Simulation summary

crystal & symmetry & functional & cell volume V [Å³] & number of atoms in the cell \\
\hline
monoclinic Sr2PbCdCl8 & P2/m, no. 10 & r²SCAN+rVV10 & 356.6 & 12 \\